| Compound | Symmetry | System | Method | Remark | Result |
|---|---|---|---|---|---|
| Ta3VPt8Ni4 | I222 | - | PBEsol+DMFT | - | γ 23.78 mJ/(mol K²) |
| Ti2Mo4Al3C3 | C2/c | - | r2SCAN meta-GGA | - | hull distance 100 meV/atom; atomisation energy per atom 5.90 eV atom⁻¹; electronic density of states at the Fermi level N(EF) 0.43 per eV per atom; unrenormalized Sommerfeld coefficient γ0 12.1 mJ/(mol K²); density 6.21 g/cm³ |
| Ba3Ti2O6 | I4/mmm | - | r2SCAN+U | - | hull distance 58 meV/atom; electronic density of states at the Fermi level N(EF) 0.15 per eV per atom; unrenormalized Sommerfeld coefficient γ0 4.0 mJ/(mol K²); density 5.76 g/cm³ |
| LaScSi | I4/mmm | - | DFT (PBEsol) | - | frequency of the lowest Γ-point optical mode (negative values denote imaginary frequencies) 77.79 cm^-1; directionally averaged linear coefficient of thermal expansion (CTE) at 300 K 8.056 10⁻⁶/K; Gruneisen gamma at 300 K 0.928; constant-pressure heat capacity (Cp) at 300 K 73.62 J/(mol K); absolute entropy at 298.15 K 108.12 J/(mol K) |
| CaMnRhGe2 | I-4m2 | - | r2SCAN meta-GGA | - | hull distance 32 meV/atom; atomisation energy per atom 4.36 eV atom⁻¹; electronic density of states at the Fermi level N(EF) 0.45 per eV per atom; unrenormalized Sommerfeld coefficient γ0 5.30 mJ/(mol K²); density 6.34 g/cm³ |
| V2Rh3Pd3 | Pmmm | - | r2SCAN meta-GGA | - | hull distance 76 meV/atom; atomisation energy per atom 5.02 eV atom⁻¹; electronic density of states at the Fermi level N(EF) 0.93 per eV per atom; unrenormalized Sommerfeld coefficient γ0 17.44 mJ/(mol K²); density 10.83 g/cm³ |
| Pb6MoO6(BO3)2 | Cmcm | - | r2SCAN+rVV10 | - | vibrational entropy at 50 K 105 J/(mol K); vibrational entropy at 100 K 242 J/(mol K); vibrational entropy at 200 K 445 J/(mol K); vibrational entropy at 298 K 594 J/(mol K); vibrational entropy at 600 K 903 J/(mol K); vibrational entropy at 1000 K 1153 J/(mol K) |
| non-crystalline (In2O3)0.412(Ga2O3)0.269(MgO)0.202(ZnO)0.118 | - | - | r2SCAN+rVV10 | a learned potential made the glass | S_vib at T = 300 K 2.51 k_B per atom; ZPE 64.5 meV/atom |
| co-substituted AuSn2 (Ag on 3/8 Au sites, Pb on 8/16 Sn sites) | - | - | r2SCAN meta-GGA | it fails the test of stability | relative formation volume 3.70 %; formation energy (E_form) -0.0294 eV/atom; energy relative to the lowest-energy decomposition products 0.067 eV/atom |
| ZrCuGaAl | Pmmm | - | DFT (PBEsol) | - | frequency of the lowest Γ-point optical mode (negative values denote imaginary frequencies) 104.1 cm^-1; directionally averaged linear coefficient of thermal expansion (CTE) at 300 K 12.31 10⁻⁶/K; Gruneisen gamma at 300 K 1.827; constant-pressure heat capacity (Cp) at 300 K 96.08 J/(mol K); absolute entropy at 298.15 K 129.36 J/(mol K) |
| RbYCuSe3 | P2_1/m | - | r2SCAN+rVV10 | - | hull distance 53 meV/atom; atomisation energy per atom 4.27 eV atom⁻¹; electronic density of states at the Fermi level N(EF) 0.60 per eV per atom; unrenormalized Sommerfeld coefficient γ0 8.40 mJ/(mol K²); density 4.65 g/cm³ |
| Ce2PI2 | P-3m1 | - | r2SCAN+rVV10 | - | hull distance 0.0 meV/atom; atomisation energy per atom 4.74 eV atom⁻¹; electronic density of states at the Fermi level N(EF) 0.45 per eV per atom; unrenormalized Sommerfeld coefficient γ0 5.25 mJ/(mol K²); density 5.50 g/cm³; formation enthalpy with spin-orbit coupling -1.700 eV atom⁻¹ |
| Co3Ir2Si5 | C2/m | -0.8% axial strain in the [100] direction | PBEsol+DMFT | - | γ 16.02 mJ/(mol K²) |
| MgW4O12 | P1 | - | harmonic phonons (r2SCAN+U, with PBEsol+U's Born charges) | - | vibrational entropy at 298 K (r2SCAN+U) 313 J/(mol K); vibrational heat capacity Cv at 298 K from r2SCAN+U harmonic phonons 314 J/(mol K); min ωph(q) over cell-doubling q (r2SCAN+U, < 0 if imaginary) 42 cm^-1; r2SCAN+U top-to-bottom frequency ratio of the first phonon gap (1 if gapless) 1.02; r2SCAN+U maximum zone-center phonon frequency without the nonanalytic correction 969 cm^-1; frequency of the most unstable phonon mode from r²SCAN+U (negative, or 0 if all modes are stable) 0 cm^-1 |
| Hf4InC3 | P6_3/mmc | - | r2SCAN meta-GGA | - | hull distance 0.0 meV/atom; atomisation energy per atom 7.31 eV atom⁻¹; electronic density of states at the Fermi level N(EF) 0.19 per eV per atom; unrenormalized Sommerfeld coefficient γ0 3.60 mJ/(mol K²); density 11.92 g/cm³; formation enthalpy with spin-orbit coupling -0.974 eV atom⁻¹ |
| TaTiGe2Si2 | C2 | in the unit cell of ZrTiGe2Si2 | PBEsol+DMFT | - | γ 5.274 mJ/(mol K²) |
| non-crystalline (La2O3)0.5(Nb2O5)0.5 | - | - | r2SCAN+rVV10 | a learned potential made the glass | S_vib at T = 300 K 2.71 k_B per atom; ZPE 62.9 meV/atom |
| IrCo2Cu2Al | Imm2 | at 6 gigapascals | PBEsol+DMFT | - | γ 53.298 mJ/(mol K²) |
| ZnCN2 | R-3m | - | a learned potential, harmonic, at constant volume, on a structure that the potential relaxed and DFT didn't | - | harmonic phonon heat capacity at 298 K calculated with a machine-learned potential 67.2 J/(mol K) |
| Y2Ni2Al | Immm | - | r2SCAN, quasi-harmonic to first order, at constant pressure, with the electrons' part, if any | - | constant-pressure heat capacity Cp at 300 K computed with the r2SCAN functional 123.0 J/(mol K) |
| Sr3Sn2Ge2 | Immm | - | r2SCAN meta-GGA | - | hull distance 73 meV/atom; atomisation energy per atom 3.44 eV atom⁻¹; electronic density of states at the Fermi level N(EF) 0.42 per eV per atom; unrenormalized Sommerfeld coefficient γ0 7.00 mJ/(mol K²); density 4.97 g/cm³; formation enthalpy with spin-orbit coupling -0.628 eV atom⁻¹ |
| BaSrCaTcO6 | I-4 | - | PBEsol+DMFT | - | γ 31.00 mJ/(mol K²) |
| SrCu2Zn | R-3m | - | r2SCAN meta-GGA | - | hull distance 0.0 meV/atom; atomisation energy per atom 2.92 eV atom⁻¹; electronic density of states at the Fermi level N(EF) 0.43 per eV per atom; unrenormalized Sommerfeld coefficient γ0 4.08 mJ/(mol K²); density 5.65 g/cm³ |
| Ti5Bi2As2 | Cmce | - | r2SCAN meta-GGA | - | hull distance 78 meV/atom; atomisation energy per atom 4.36 eV atom⁻¹; electronic density of states at the Fermi level N(EF) 0.63 per eV per atom; unrenormalized Sommerfeld coefficient γ0 13.32 mJ/(mol K²); density 7.80 g/cm³; formation enthalpy with spin-orbit coupling -0.593 eV atom⁻¹ |
| V4Mn | I4/m | double counting: fixed, bands: r2scan, kelvin: 600 | r2SCAN+DMFT at 600 K with a fixed double counting | - | share of the density of states projected onto magnetic ions at the poorer gap edge in dynamical mean-field theory (0 if there is no gap or a wide band sets it) 0.00 %; electronic heat capacity coefficient by DMFT 15.5 mJ/(mol K²) |
| LaAg3S3 | R-3 | - | r2SCAN meta-GGA | - | vibrational entropy at 50 K 56.7 J/(mol K); vibrational entropy at 100 K 127.4 J/(mol K); vibrational entropy at 200 K 226.8 J/(mol K); vibrational entropy at 298 K 291.2 J/(mol K); vibrational entropy at 600 K 410.2 J/(mol K); vibrational entropy at 1000 K 499.1 J/(mol K) |
| NiPd3In4 | Im-3m | - | DFT (PBEsol) | - | directionally averaged linear coefficient of thermal expansion (CTE) at 300 K 18.70 10⁻⁶/K; Gruneisen gamma at 300 K 3.183; constant-pressure heat capacity (Cp) at 300 K 207.04 J/(mol K); absolute entropy at 298.15 K 348.40 J/(mol K) |
| ErV2 | P6/mmm | - | PBEsol+DMFT | - | γ 10.383 mJ/(mol K²) |
| TiNi9Al2 | P4/mmm | - | r2SCAN meta-GGA | - | hull distance 0.0 meV/atom; atomisation energy per atom 4.92 eV atom⁻¹; electronic density of states at the Fermi level N(EF) 0.61 per eV per atom; unrenormalized Sommerfeld coefficient γ0 17.4 mJ/(mol K²); density 7.86 g/cm³ |
| Pt2Ag4Au5 | C2/m | - | r2SCAN meta-GGA | - | hull distance 19 meV/atom; atomisation energy per atom 3.68 eV atom⁻¹; electronic density of states at the Fermi level N(EF) 0.33 per eV per atom; unrenormalized Sommerfeld coefficient γ0 8.5 mJ/(mol K²); density 16.13 g/cm³; formation enthalpy with spin-orbit coupling -0.046 eV atom⁻¹ |
| K4CdAs2 | R-3m | - | r2SCAN+rVV10 | - | vibrational entropy at 50 K 60.9 J/(mol K); vibrational entropy at 100 K 144.9 J/(mol K); vibrational entropy at 200 K 252.7 J/(mol K); vibrational entropy at 298 K 319.9 J/(mol K); vibrational entropy at 600 K 440.3 J/(mol K); vibrational entropy at 1000 K 529.2 J/(mol K) |
| Y2Pt3 | C2/m | - | r2SCAN meta-GGA | - | hull distance 4 meV/atom; atomisation energy per atom 6.32 eV atom⁻¹; electronic density of states at the Fermi level N(EF) 0.50 per eV per atom; unrenormalized Sommerfeld coefficient γ0 5.85 mJ/(mol K²); density 12.42 g/cm³; formation enthalpy with spin-orbit coupling -1.230 eV atom⁻¹ |